We ran r2SCAN on RbLiHfS3 in Cmcm and found that its electron effective mass m* is 0.58 m_e.
When In2S5 in C2/m is calculated with r²SCAN+D3(BJ), the electron effective mass m* is 0.33 m_e.
When ScInSSe in R3m is calculated with r2SCAN, the electron effective mass m* is 0.48 m_e.
We ran HSE06+D3(BJ) on La₂GeBr₂ in P3̄m1, trigonal and found that its electron effective mass m* is 0.29 m_e.
We ran r2SCAN on Ba₂MgC₆O₆N₆ in R3̄, rhombohedral and found that its electron effective mass m* is 2.10 m_e.
We ran SG4 on KLiZn₃O₄ in Cm, monoclinic (ε_biax = +0.5% in the (001) plane) and found that its electron effective mass m* is 0.28 m_e.